Simulation summary

## CaZn$_{11}$ intermetallic (No. 141), (210) facet
RPBE results
remark: relaxed again to a volume 9% larger than its try's
RPBE adsorption energy of H: 0.03 eV
RPBE E$_{ad}$(OH): -0.75 eV
RPBE ΔΔE_ads (H − OH): 0.78 eV

## Sc$_{2}$Zr intermetallic (No. 12), (100) facet
RPBE results
RPBE adsorption energy of H: -0.742 eV

## marcasite-type RuN$_{2}$(101) surface
RPBE results
RPBE adsorption energy of H: -0.03 eV

## Ti$_{2}$Ni$_{2}$In intermetallic (No. 136), (101) facet
RPBE results
RPBE adsorption energy of H: -0.53 eV
RPBE E$_{ad}$(OH): -1.249 eV
RPBE ΔΔE_ads (H − OH): 0.72 eV